DFT results

Task: estimate the r2SCAN+rVV10 result for Pm-3m YPd3(110) on P63mc InN(11-20).
Answer: minimum distance across the interface d_min 2.09 Å and interfacial dipole shift -0.31 eV

Task: estimate the r2SCAN+rVV10 result for cubic LaZn (110) on top of orthorhombic Ba2ZnBi2 (011).
Answer: minimum distance across the interface d_min 2.57 Å and interfacial dipole shift 0.137 eV

Q: What does r2SCAN+rVV10 give for P63/mmc TiSe(10-10) on F-43m BAs(100)?
A: The minimum distance across the interface d_min is 2.14 Å and the interfacial dipole shift is -1.46 eV.

Q: What does r2SCAN+rVV10 give for I4/mmm WSi2(110) on P-3m1 SnSe2(0001)?
A: The minimum distance across the interface d_min is 2.42 Å and the interfacial dipole shift is -0.93 eV.